| formula | symmetry | case | method | remark | result |
|---|---|---|---|---|---|
| B1 Ge1 Li1 O4 | I-4 | Al(Ge) defect | r2SCAN with HSE06 band edges | further charges may be stable | no. of unpaired electrons for defect charge 0 1; no. of unpaired electrons for defect charge -1 0.00 |
| Ga1 In1 O4 Zn1 | R3m | Re(Zn) defect | r2SCAN with HSE06 band edges | further charges may be stable | no. of unpaired electrons for defect charge +5 0.00; no. of unpaired electrons for defect charge +4 1; no. of unpaired electrons for defect charge +3 2; no. of unpaired electrons for defect charge +2 1 |
| Nb1 O4 Sc1 | Pnc2 | W(Nb) defect | r2SCAN with HSE06 band edges | - | no. of unpaired electrons for defect charge +1 0.00; no. of unpaired electrons for defect charge 0 1 |
| B-Ta2O5 | C2/c | Cu on Ta's site | r2SCAN with HSE06 band edges | further charges may be stable | no. of unpaired electrons for defect charge +3 3; no. of unpaired electrons for defect charge +1 1; no. of unpaired electrons for defect charge -2 2; no. of unpaired electrons for defect charge -3 1; no. of unpaired electrons for defect charge -4 0.00 |
| ZnPtF6 | R-3 | S on F's site | r2SCAN with HSE06 band edges | - | no. of unpaired electrons for defect charge +2 1; no. of unpaired electrons for defect charge +1 2; no. of unpaired electrons for defect charge 0 1; no. of unpaired electrons for defect charge -1 0.00 |
| Ba3 Cd1 O9 Ta2 | P-3m1 | Ni(Ta) defect | r2SCAN with HSE06 band edges | - | no. of unpaired electrons for defect charge +2 3; no. of unpaired electrons for defect charge +1 0.00; no. of unpaired electrons for defect charge -1 0.00; no. of unpaired electrons for defect charge -2 1; no. of unpaired electrons for defect charge -3 2 |
| skutterudite Rh2Ge3Se3 | - | V(Rh) defect, frac. coords [0.0, 0.5, 0.25], Wyckoff symbol 18f | r2SCAN with HSE06 band edges | - | no. of unpaired electrons for defect charge -1 0.00; no. of unpaired electrons for defect charge -2 1; no. of unpaired electrons for defect charge -3 0.00 |
| Mg3 O6 W1 | R-3 | V(W) defect, crystallographic site 3b, atomic coordinates (0, 0, 0.5) | r2SCAN with HSE06 band edges | - | no. of unpaired electrons for defect charge +4 2; no. of unpaired electrons for defect charge +3 1; no. of unpaired electrons for defect charge -1 1; no. of unpaired electrons for defect charge -2 0.00 |
| O12 Sc6 W1 | R-3 | Sc(W) defect | r2SCAN with HSE06 band edges | - | no. of unpaired electrons for defect charge +1 0.00; no. of unpaired electrons for defect charge 0 1; no. of unpaired electrons for defect charge -1 0.00; no. of unpaired electrons for defect charge -3 0.00 |
| N12 O1 P6 Zn4 | I-43m | O(N) defect | r2SCAN with HSE06 band edges | - | no. of unpaired electrons for defect charge +1 0.00; no. of unpaired electrons for defect charge 0 1; no. of unpaired electrons for defect charge -1 0.00 |
| monoclinic SrNb2O6 | - | Cl(O) defect, crystallographic site 4e, x/a = 0.25, y/b = 0.14, z/c = 0.37 | r2SCAN with HSE06 band edges | further charges may be stable | no. of unpaired electrons for defect charge +1 0.00; no. of unpaired electrons for defect charge 0 1 |
| F7 K1 Sc2 | Cmmm | V(F) defect, 8q (x, y, z) = (0.19, 0.14, 0.5) | r2SCAN with HSE06 band edges | further charges may be stable | no. of unpaired electrons for defect charge +1 0.00; no. of unpaired electrons for defect charge 0 1 |
| Ba1 Mo3 O10 | P2_1/c | V(Mo) defect, crystallographic site 4e, x/a = 0.28, y/b = 0.14, z/c = 0.6 | r2SCAN with HSE06 band edges | - | no. of unpaired electrons for defect charge +2 0.00; no. of unpaired electrons for defect charge +1 1; no. of unpaired electrons for defect charge 0 0.00; no. of unpaired electrons for defect charge -2 2; no. of unpaired electrons for defect charge -3 1; no. of unpaired electrons for defect charge -4 0.00 |
| Lu1 O4 Ta1 | I4_1/a | Ta(i) defect | r2SCAN with HSE06 band edges | further charges may be stable; From another starting structure this defect rearranged the whole cell, so a lower form exists, its energies are upper limits, and its levels may be wrong | no. of unpaired electrons for defect charge +5 0.00; no. of unpaired electrons for defect charge +3 0.00; no. of unpaired electrons for defect charge +1 0.00; no. of unpaired electrons for defect charge 0 1; no. of unpaired electrons for defect charge -1 0.00 |
| sulvanite Cu3NbTe4 | P-43m | Nb(Cu) defect | r2SCAN+rVV10 with HSE06 band edges | - | no. of unpaired electrons for defect charge +2 0.00; no. of unpaired electrons for defect charge +1 1; no. of unpaired electrons for defect charge 0 2; no. of unpaired electrons for defect charge -1 1 |
| Au1 In1 S1 | P2_1/c | Cr(In) defect | r2SCAN with HSE06 band edges | further charges may be stable | no. of unpaired electrons for defect charge +1 2; no. of unpaired electrons for defect charge 0 3; no. of unpaired electrons for defect charge -1 4 |